Computed values

According to DFT-r2SCAN, Gd2AlSi2 (Immm) has a D_calc of 6.35 g cm⁻³, a decomposition energy ΔEd (compound minus competing phases) of 15 meV atom⁻¹, an E_coh of 4.92 eV per atom and a density of states at the Fermi energy of 0.37 per eV per atom.
At the DFT-PBE level, B4Nb (C2/m) shows a D_calc of 5.43 g cm⁻³, an E_coh of 6.75 eV per atom and a density of states at the Fermi energy of 0.24 per eV per atom.
According to r2SCAN+rVV10, Al2AsSe6Y (P1) has a D_calc of 4.32 g cm⁻³ and an E_coh of 4.15 eV per atom.
According to DFT-r2SCAN, Ir2Mn6N (P4/mmm) has a D_calc of 10.36 g cm⁻³, an E_coh of 4.71 eV per atom and a density of states at the Fermi energy of 0.386 per eV per atom.
At the DFT-r2SCAN level, GaLiO6Pd2 (C2/c) shows a D_calc of 5.43 g cm⁻³ and an E_coh of 4.11 eV per atom.
At the optB86b-vdW level, rhodium oxyhydroxide (RhO(OH)) (Pmn2_1) (nonmagnetic calculation) shows a D_calc of 6.83 g cm⁻³.
According to DFT-PBE, α-tin selenide (Pnma) has a D_calc of 5.80 g cm⁻³, a decomposition energy ΔEd (compound minus competing phases) of -126 meV atom⁻¹ and an E_coh of 3.33 eV per atom. In experiments on it, the density is 6.18 g/cm³ (theoretical (fully dense) density) and the cohesive energy is 619 kJ/mol, or 3.21 eV per atom (heats of formation).
At the DFT-r2SCAN level, ordered In0.8Ga0.2P (P2_1) shows a D_calc of 4.63 g cm⁻³, a decomposition energy ΔEd (compound minus competing phases) of 12 meV atom⁻¹ and an E_coh of 3.33 eV per atom.
According to r2SCAN+rVV10, CsORb (P4/nmm) has a D_calc of 4.98 g cm⁻³ and an E_coh of 2.62 eV per atom.
At the r2SCAN+rVV10 level, Bi4Ca5Ra (P-3m1) shows a D_calc of 5.48 g cm⁻³, a decomposition energy ΔEd (compound minus competing phases) of 15 meV atom⁻¹ and an E_coh of 3.35 eV per atom.
According to DFT-PBE, InRuSc2 (Fm-3m) has a D_calc of 6.58 g cm⁻³, a decomposition energy ΔEd (compound minus competing phases) of 140 meV atom⁻¹, an E_coh of 4.76 eV per atom and a density of states at the Fermi energy of 0.57 per eV per atom.
According to DFT-r2SCAN, C5HfW4 (P6_3/mmc) has a D_calc of 15.09 g cm⁻³, a decomposition energy ΔEd (compound minus competing phases) of 47 meV atom⁻¹, an E_coh of 7.94 eV per atom and a density of states at the Fermi energy of 0.10 per eV per atom.
According to DFT-r2SCAN, Sr2TiReO6 (I4/m) has a D_calc of 6.87 g cm⁻³ and an E_coh of 6.18 eV per atom.
According to DFT-r2SCAN, V2Be3Ge (P63/mmc) has a D_calc of 5.32 g cm⁻³, a decomposition energy ΔEd (compound minus competing phases) of -79 meV atom⁻¹, an E_coh of 4.44 eV per atom and a density of states at the Fermi energy of 0.25 per eV per atom.
According to r2SCAN+rVV10, AgAu2IS (P2_1) has a D_calc of 8.62 g cm⁻³, a decomposition energy ΔEd (compound minus competing phases) of 41 meV atom⁻¹ and an E_coh of 3.16 eV per atom.
At the r2SCAN+rVV10 level, GaNbO6Sr2 (I4/m) shows a D_calc of 5.92 g cm⁻³, a decomposition energy ΔEd (compound minus competing phases) of -46 meV atom⁻¹ and an E_coh of 6.13 eV per atom.
At the DFT-r2SCAN level, manganese mononitride (MnN) (Cccm) shows a D_calc of 5.30 g cm⁻³, a decomposition energy ΔEd (compound minus competing phases) of 190 meV atom⁻¹ and an E_coh of 4.41 eV per atom.
At the DFT-r2SCAN level, BaLi4Zn4 (P-3m1) shows a D_calc of 3.86 g cm⁻³, an E_coh of 1.72 eV per atom and a density of states at the Fermi energy of 0.446 per eV per atom.
According to DFT-r2SCAN, Nb7Pt (F4_132) has a D_calc of 9.86 g cm⁻³, an E_coh of 6.59 eV per atom and a density of states at the Fermi energy of 0.686 per eV per atom.
At the DFT-r2SCAN level, CuSSe (Pca2_1) shows a D_calc of 5.47 g cm⁻³, a decomposition energy ΔEd (compound minus competing phases) of 51 meV atom⁻¹, an E_coh of 3.26 eV per atom and a density of states at the Fermi energy of 0.54 per eV per atom.
According to DFT-r2SCAN, F4KRu (Cmcm) has a D_calc of 3.77 g cm⁻³, a decomposition energy ΔEd (compound minus competing phases) of 85 meV atom⁻¹ and an E_coh of 4.06 eV per atom.
According to DFT-r2SCAN, B2OsV2 (P4/mbm) has a D_calc of 10.40 g cm⁻³, an E_coh of 6.65 eV per atom and a density of states at the Fermi energy of 0.64 per eV per atom.
According to DFT-r2SCAN, Fe3CoBe2 (Fmm2) has a D_calc of 6.76 g cm⁻³, a decomposition energy ΔEd (compound minus competing phases) of 119 meV atom⁻¹, an E_coh of 4.47 eV per atom and a density of states at the Fermi energy of 0.45 per eV per atom.
At the DFT-r2SCAN level, KPO2F2 (Pnma) shows a D_calc of 2.52 g cm⁻³, a decomposition energy ΔEd (compound minus competing phases) of 4 meV atom⁻¹ and an E_coh of 4.65 eV per atom.
At the DFT-r2SCAN level, Li5S3 (I4/mmm) shows a D_calc of 1.64 g cm⁻³ and an E_coh of 3.46 eV per atom.
According to r2SCAN+rVV10, AsTb4Te3 (I4/mmm) has a D_calc of 8.10 g cm⁻³, a decomposition energy ΔEd (compound minus competing phases) of 46 meV atom⁻¹ and a density of states at the Fermi energy of 0.39 per eV per atom.
According to DFT-r2SCAN, cubic K2PtBr6 (Fm-3m) has a D_calc of 4.47 g cm⁻³, a decomposition energy ΔEd (compound minus competing phases) of -86 meV atom⁻¹ and an E_coh of 2.86 eV per atom. In the lab, it shows a density of 4.66 g/cm³ (297 K).
At the DFT-r2SCAN level, Cl4Gd2OsSc2 (Cc) shows a D_calc of 5.47 g cm⁻³, a decomposition energy ΔEd (compound minus competing phases) of 29 meV atom⁻¹ and an E_coh of 4.96 eV per atom.
At the r2SCAN+U level, Co2NaO4 (C2/m) shows a D_calc of 4.52 g cm⁻³ and a decomposition energy ΔEd (compound minus competing phases) of 9 meV atom⁻¹.
At the DFT-r2SCAN level, AsLuNi (P-62m) shows a D_calc of 10.37 g cm⁻³, a decomposition energy ΔEd (compound minus competing phases) of 135 meV atom⁻¹, an E_coh of 4.94 eV per atom and a density of states at the Fermi energy of 0.17 per eV per atom.
According to DFT-r2SCAN, KPb3 (Pm-3m) has a D_calc of 8.61 g cm⁻³, a decomposition energy ΔEd (compound minus competing phases) of 103 meV atom⁻¹, an E_coh of 2.45 eV per atom and a density of states at the Fermi energy of 0.75 per eV per atom.
At the r2SCAN+U level, NiFeOF3 (P-421m) shows a D_calc of 4.68 g cm⁻³ and a decomposition energy ΔEd (compound minus competing phases) of 43 meV atom⁻¹.